Calculated properties

K3CeU3Se8 (R-3m) | r2SCAN+rVV10 | Ce local moment: 1.02 Bohr magnetons | U local moment: 2.46 Bohr magnetons
YZr (Pbcm, orthorhombic) | DFT-r2SCAN | Y local moment: 0.12 Bohr magnetons | Zr local moment: -0.05 Bohr magnetons
KHgMn2Cl8 (P-1, triclinic) | r2SCAN+U+rVV10 | Mn local moment: 4.15 Bohr magnetons
MnCo8 (I4/mmm, tetragonal) | DFT-r2SCAN | Mn local moment: 3.47 Bohr magnetons